When Nd2MoO6 (I41/acd) is calculated with DFT (r2SCAN), the ν of the strongest IR band is 762 cm^-1, the I_IR of the strongest band is 2110 km/mol, the summed IR intensity ΣI_IR is 7690 km/mol and the max. polar LO freq. is 917 cm^-1.